At the r²SCAN level, Y5C (C2/m, #12) shows a unit-cell volume (Z = 2) of 345.8 Å³.